Computed values

According to DFT-r2SCAN, Cs3(NH3)4F3 (space group I-43d) has a largest squared electromechanical coupling factor for thickness-shear vibration of 0.4 %, a highest transverse thin-film piezoelectric coefficient e_31,f of 0.06 C/m² and a maximum harvesting FOM (e_31,f)²/(ε_0ε_r) of 0.06 GPa.